Calculated properties

Within DFT-r2SCAN, hexagonal BiSc$_{2}$Te (space group P6$_{3}$/mmc, no. 194) is found to have a bulk modulus of 66 GPa. orthorhombic Ba$_{6}$In$_{5}$ (space group Immm, no. 71) was studied in DFT-r2SCAN, where its nearest neighbours (Ba–In) equals 3.64 Å. tetragonal CuLa$_{5}$S$_{8}$ (space group I-4, no. 82) was studied in DFT-r2SCAN, where its density equals 5.13 g/cm³. Within DFT-r2SCAN, monoclinic Ca$_{3}$Ga$_{2}$Ge$_{4}$O$_{14}$ (space group C2, no. 5) is found to have a Debye mean of the sound speeds of 3.40 km/s, a highest sound speed in any direction of 7.29 km/s, a lowest sound speed in any direction of 2.51 km/s, an acoustic impedance of a polycrystal of 28.3 MRayl and a least lattice thermal conductivity at 300 K by Cahill's model of 1.09 W/(m K). Within r2SCAN+U, trigonal CaF$_{6}$MnSr (space group P312, no. 149) is found to have a nearest neighbours (Mn–F) of 2.14 Å, a nearest neighbours (Ca–F) of 2.29 Å and a nearest neighbours (Sr–F) of 2.40 Å. Within DFT-r2SCAN, tetragonal AsLaNi (space group I4$_{1}$md, no. 109) is found to have a unscreened plasma energy of free electrons of 1.87 eV, a least unscreened plasma energy over polarisations of 1.46 eV, a lowest plasmon of 14.02 eV, a sunlight absorbed by an opaque piece of 54 %, a daylight through a 10 nm film of 33 % and a width of hyperbolic range of 0.00 eV. Within DFT-r2SCAN, tetragonal Ba$_{2}$MnO$_{6}$Ta (space group P4$_{2}$/mmc, no. 131) is found to have a calculated band gap of 0.00 eV. trigonal AsIrKO$_{6}$ (space group P312, no. 149) was studied in DFT-r2SCAN, where its Curie Weiss temperature equals -418 K. Within r2SCAN+rVV10, monoclinic GdI$_{6}$Na$_{3}$ (space group C2, no. 5) is found to have a Curie Weiss temperature of -0.23 K. tetragonal AsIr$_{4}$La$_{2}$Sb$_{3}$ (space group P-4m2, no. 115) was studied in DFT-r2SCAN, where its energy of formation equals -0.78 eV per atom. monoclinic Bi$_{3}$O$_{14}$P$_{3}$ (space group C2, no. 5) was studied in r2SCAN shifted to the HSE06 gap, where its onset of direct absorption at 1 per μm equals 4.81 eV, its calculated onset above band gap equals 0.26 eV, its onset of direct absorption at 10 per μm equals 6.51 eV, its direct absorption at 589 nm equals 0.00 per μm and its efficiency of an ideal solar cell 0.5 μm thick by direct absorption equals 0.0 %. Within DFT-r2SCAN, hexagonal AlAuZr (space group P-6m2, no. 187) is found to have a quadrupole coupling size (Al) of 8.24 MHz and a highest NQR line (Al) of 2.47 MHz.